formula & space group & theory & ratio of coherences' conductivity κ$_C$ to total lattice thermal conductivity at 300 K (Boltzmann equation, HSE06) [%] & mean ratio of phonon linewidth to phonon frequency at 300 K from the Boltzmann equation with HSE06 force constants [%] \\
\hline
Y$_2$Cu$_2$Se & R-3m, rhombohedral & Boltzmann equation in the hybrid HSE06 & 5.11 & 2.10 \\